DFT results

[DFT-r2SCAN] BiSc (P63/mmc): phonon-limited resistivity at 300 K = 24.0 μΩ cm
[DFT-r2SCAN] Sc2AsSe (P63/mmc): phonon-limited resistivity at 300 K = 27.0 μΩ cm
[PBEsol + spin-orbit coupling] rock-salt LaTe (Fm-3m): phonon-limited resistivity at 300 K = 24.0 μΩ cm; vs measured: resistivity = 50 μΩ cm (NaCl type)
[DFT-r2SCAN] Pd2B (Pnnm): phonon-limited resistivity at 300 K = 11.0 μΩ cm
[DFT-r2SCAN] ReMoTaCsTe3 (P21/m): phonon-limited resistivity at 300 K = 203.8 μΩ cm
[DFT-PBEsol] Ti2InN (P63/mmc): phonon-limited resistivity at 300 K = 31.5 μΩ cm
[DFT-r2SCAN] Zn7Nb6 (R-3m): phonon-limited resistivity at 300 K = 49.0 μΩ cm
[DFT-PBEsol] CoScC2 (Amm2): phonon-limited resistivity at 300 K = 30.2 μΩ cm
[DFT-r2SCAN] Mo3NbTa (R3m): phonon-limited resistivity at 300 K = 6.2 μΩ cm
[PBEsol + spin-orbit coupling] InZrIr2 (I4/mmm): phonon-limited resistivity at 300 K = 9.6 μΩ cm
[DFT-PBEsol] CuNiLaSi (P-6m2), at the lattice parameters of SrNiCuSi: phonon-limited resistivity at 300 K = 49.4 μΩ cm
[DFT-r2SCAN] MgZrSc2 (Pmm2): phonon-limited resistivity at 300 K = 114.3 μΩ cm
[DFT-PBEsol] Zn2EuAs2 (P-3m1): phonon-limited resistivity at 300 K = 36.0 μΩ cm
[PBEsol + spin-orbit coupling] ScAu4 (I4/m): phonon-limited resistivity at 300 K = 11.0 μΩ cm
[DFT-r2SCAN] TaZr3Ga2 (Fmm2): phonon-limited resistivity at 300 K = 40.1 μΩ cm